{"compound": "SrAg2Ga", "space_group": "#62", "method": "r²SCAN", "mean Bader charge (Sr) [e]": 1.37, "mean Bader charge (Ag) [e]": -0.58, "mean Bader charge (Ga) [e]": -0.20}
{"compound": "Ra3CaSn2O6", "space_group": "#164", "method": "r²SCAN", "mean Bader charge (Ra) [e]": 1.56, "mean Bader charge (Ca) [e]": 1.57, "mean Bader charge (Sn) [e]": 1.14, "mean Bader charge (O) [e]": -1.42}
{"compound": "Sr2PtAg", "space_group": "P4/mmm", "method": "r²SCAN", "mean Bader charge (Sr) [e]": 1.32, "mean Bader charge (Pt) [e]": -1.61, "mean Bader charge (Ag) [e]": -1.04}
{"compound": "MnCr2Te6", "space_group": "#12", "method": "r2SCAN+rVV10", "mean Bader charge (Mn) [e]": 0.82, "mean Bader charge (Cr) [e]": 0.94, "mean Bader charge (Te) [e]": -0.45}
{"compound": "FeTaTe3", "space_group": "#11", "method": "r2SCAN+rVV10", "mean Bader charge (Fe) [e]": 0.35, "mean Bader charge (Ta) [e]": 1.33, "mean Bader charge (Te) [e]": -0.56}
{"compound": "YbPb3", "space_group": "Pm-3m", "method": "r²SCAN", "mean Bader charge (Yb) [e]": 1.31, "mean Bader charge (Pb) [e]": -0.44}
{"compound": "ScGa", "space_group": "Cmmm", "method": "r²SCAN", "mean Bader charge (Sc) [e]": 1.35, "mean Bader charge (Ga) [e]": -1.35}
{"compound": "Sr4Mg6F19", "space_group": "#197", "method": "r²SCAN", "mean Bader charge (Sr) [e]": 1.72, "mean Bader charge (Mg) [e]": 1.78, "mean Bader charge (F) [e]": -0.92}
{"compound": "Ni7Rh2Cu2", "space_group": "#2", "method": "r²SCAN", "mean Bader charge (Ni) [e]": 0.06, "mean Bader charge (Rh) [e]": -0.29, "mean Bader charge (Cu) [e]": 0.09}
{"compound": "CaCuAuP", "space_group": "#129", "method": "r²SCAN", "mean Bader charge (Ca) [e]": 1.44, "mean Bader charge (Cu) [e]": 0.20, "mean Bader charge (Au) [e]": -0.44, "mean Bader charge (P) [e]": -1.19}
{"compound": "Ta4CN3", "space_group": "#221", "method": "r²SCAN", "mean Bader charge (Ta) [e]": 1.97, "mean Bader charge (C) [e]": -2.12, "mean Bader charge (N) [e]": -1.92}
{"compound": "C14H32B2MnO18", "space_group": "P-1", "method": "r2SCAN+rVV10", "mean Bader charge (Mn) [e]": 1.61, "mean Bader charge (H) [e]": 0.49, "mean Bader charge (B) [e]": 2.31, "mean Bader charge (C) [e]": 0.12, "mean Bader charge (O) [e]": -1.32}
{"compound": "K6Au2HgO", "space_group": "#12", "method": "r²SCAN", "mean Bader charge (K) [e]": 0.72, "mean Bader charge (Au) [e]": -1.09, "mean Bader charge (Hg) [e]": -0.59, "mean Bader charge (O) [e]": -1.53}
{"compound": "Mg2InGa6", "space_group": "#71", "method": "r²SCAN", "mean Bader charge (Mg) [e]": 1.57, "mean Bader charge (In) [e]": 0.32, "mean Bader charge (Ga) [e]": -0.58}
{"compound": "Hf4NbZn5", "space_group": "#123", "method": "r²SCAN", "mean Bader charge (Hf) [e]": 1.10, "mean Bader charge (Nb) [e]": 0.51, "mean Bader charge (Zn) [e]": -0.98}
{"compound": "Lu(HSeO3)(SeO3)·2H2O", "space_group": "P212121", "method": "r2SCAN+rVV10", "mean Bader charge (Lu) [e]": 2.30, "mean Bader charge (H) [e]": 0.63, "mean Bader charge (Se) [e]": 2.10, "mean Bader charge (O) [e]": -1.21}